First-principles data

Within AM05, ScPb₂TaO₆ in #127 (remark: doubtful: it includes the strain energy of another functional's geometry) is found to have an energy relative to the I4/m ordering of 15.91 meV/atom.